Simulation summary

Within r2SCAN, SbAsTe3 in P1 is found to have a density of 5.732 g/cc, an average nearest-neighbor distance ⟨dNN⟩ of 2.821 Å, an a of 8.373 Å, a unit cell dimension b of 8.547 Å and a cell parameter along the c axis of 11.79 Å.
Sr2InSbTe5 in Cmc21 was studied in r2SCAN+rVV10, where its zz component of the In electric-field-gradient tensor in its principal axis system equals 6.27 ×10²¹ V/m², its electric field gradient asymmetry η at the indium nucleus equals 0.76, its size of the In NMR quadrupolar coupling CQ equals 117 MHz, its max. NQR freq. (In) equals 18.5 MHz, its zz component of the Sb electric-field-gradient tensor in its principal axis system equals -7.78 ×10²¹ V/m² and its electric field gradient asymmetry η at the antimony nucleus equals 0.07.
C4H4CdCl2N6 in C2/c was studied in r2SCAN+rVV10, where its bulk-to-shear modulus ratio equals 2.41, its longitudinal sound velocity equals 3.42 km/s, its shear sound velocity equals 1.77 km/s, its mean sound speed equals 1.98 km/s, its TD equals 251 K and its minimum lattice thermal conductivity κ_min equals 0.70 W/m·K.
Within r2SCAN, ScGaO3 in P63cm (evaluated at temperature T = 300 K) is found to have a frequency at 50% cumulative lattice thermal conductivity of 77 cm-1 and a frequency at 90% cumulative lattice thermal conductivity of 193 cm-1.
Within r2SCAN, LaLuSc2Se6 in P3m1 (-4.5% uniaxial strain along [1-100]) is found to have a calculated energy band gap of 1.50 eV.
TaSi4C3Ge2 in Cm was studied in GFN1-xTB (tight binding) (remark: doubtful: it relaxed to a cell whose proportions differ from the given one's by over 8%), where its V/N equals 14.7 Å³/atom.
Within r2SCAN+rVV10 with HSE06 band edges, cubic indium antimonide (100) deposited on cubic strontium telluride (100) is found to have a VBO (InSb relative to SrTe) of 1.26 eV and a CBO (InSb relative to SrTe) of -0.851 eV.
A (110) slab of TaAu2Cu (approx. thickness 8 Å, Ag instead of the outermost Au) was studied in r2SCAN, where its E_vac − EF equals 4.24 eV.
K3NaCu2P2 in Pm was studied in HSE06, where its calculated energy band gap equals 1.67 eV.
NbMoBr6Cl4 in P1 was studied in r2SCAN+U+rVV10 shifted to the HSE06 gap, where its static refractive index n(0) equals 2.40, its ε∞ equals 5.77, its refractive index n (λ = 589 nm) equals 2.91, its Δn(λ → ∞) equals 0.087, its birefringence at 589 nm equals 0.385 and its optical absorption edge at 1 μm⁻¹ (direct transitions only) equals 1.46 eV.
CaSbO2Cl in Cmcm was studied in r2SCAN shifted to the HSE06 gap, where its n (E ∥ a, λ = 589 nm) equals 2.10, its refractive index along the b axis at 589 nm equals 2.00 and its index of refraction for c-polarized light (589 nm) equals 2.11.
Within r2SCAN shifted to the HSE06 gap, LiPtF5 in C2/c is found to have an index of refraction for 589 nm light polarized perpendicular to the bc-plane of 1.66, a refractive index along the b axis at 589 nm of 1.67 and an index of refraction for c-polarized light (589 nm) of 1.83.